Computed values

1. Ti6CuTeSe (#174): PBEsol+DMFT electronic heat capacity coefficient γ 15.003 mJ/(mol K²)
2. Cu6GaSi (#25): DFT-r2SCAN energy above hull 10 meV/atom, cohesive energy 3.94 eV/atom, states at Fermi level 0.28 per eV per atom, unenhanced Sommerfeld coefficient 5.28 mJ/(mol K²), density 8.37 g/cm³
3. ScTiCu4GeAl (P4/mmm): PBEsol+DMFT electronic heat capacity coefficient γ 7.288 mJ/(mol K²)
4. ZnRh2Se4 (#227): DFT-r2SCAN vibrational entropy (50 K) 17.5 J/(mol K), vibrational entropy (100 K) 66.5 J/(mol K), vibrational entropy (200 K) 156.8 J/(mol K), vibrational entropy (298 K) 219.8 J/(mol K), vibrational entropy (600 K) 337.4 J/(mol K), vibrational entropy (1000 K) 425.6 J/(mol K)
5. YAuGa (Pnma): DFT-r2SCAN energy above hull 11 meV/atom, cohesive energy 4.37 eV/atom, states at Fermi level 0.39 per eV per atom, unenhanced Sommerfeld coefficient 2.73 mJ/(mol K²), density 9.58 g/cm³, formation energy with spin-orbit coupling -0.940 eV/atom
6. IrP4 (P21/c): DFT-r2SCAN energy above hull 103 meV/atom, cohesive energy 4.63 eV/atom, states at Fermi level 0.14 per eV per atom, unenhanced Sommerfeld coefficient 1.65 mJ/(mol K²), density 6.72 g/cm³, formation energy with spin-orbit coupling -0.488 eV/atom
7. CoMnO3 (R-3): r2SCAN+U vibrational entropy (50 K) 2.5 J/(mol K), vibrational entropy (100 K) 13.5 J/(mol K), vibrational entropy (200 K) 46.0 J/(mol K), vibrational entropy (298 K) 77.5 J/(mol K), vibrational entropy (600 K) 151.0 J/(mol K), vibrational entropy (1000 K) 211.0 J/(mol K)
8. AlSiCN (Pmn21): first-order quasi-harmonic phonons in HSE06 (with r2SCAN's k-mesh correction) mean linear thermal expansion at 300 K by HSE06 2.7 10⁻⁶/K, mean linear thermal expansion from 300 to 1000 K by HSE06 4.4 10⁻⁶/K, mean Grüneisen parameter at 300 K by HSE06 0.76, thermal pressure coefficient at 300 K by HSE06 1.72 MPa/K, Reuss bulk modulus at 300 K by HSE06 215.4 GPa, heat capacity at constant pressure at 300 K by HSE06 57.2 J/(mol K)